crystal & space group & theory & splitting of the top two valence bands [eV] \\
\hline
AuCs3K2Sb2 & #166 & r²SCAN+rVV10 & 0.00 \\
CeMgO8Pa2 & #119 & DFT (r2SCAN) & 0.12 \\
Al3As5Ba3 & #167 & r²SCAN+rVV10 & 0.00 \\
LiAsF6·3H2O & #186 & r²SCAN+rVV10 & 0.12 \\
CuPS4 & #15 & r²SCAN+rVV10 & 0.00 \\
O2Si & #15 & DFT (r2SCAN) & 0.00 \\
CaLa2O6Ti & #14 & DFT (r2SCAN) & 0.00 \\
double perovskite La2LiO6Sb & - & DFT (r2SCAN) & 0.00 \\
Cs3OCl & Pnma & r²SCAN+rVV10 & 0.00 \\
ClCs2I3Pb & #71 & r²SCAN+rVV10 & 0.84 \\
Br6Cs2InTl3 & #12 & r²SCAN+rVV10 & 0.71 \\
AgSSe2SrY & #63 & DFT (r2SCAN) & 0.00 \\
CdSnTe4Tl2 & #121 & r²SCAN+rVV10 & 0.54 \\
Ca5(PO4)3Br & P63/m & DFT (r2SCAN) & 0.34 \\
TbDy(PO4)2 & I-4m2 & DFT (r2SCAN) & 0.04 \\
ordered Zr0.75Ti0.25Se2 & #166 & r²SCAN+rVV10 & 0.00 \\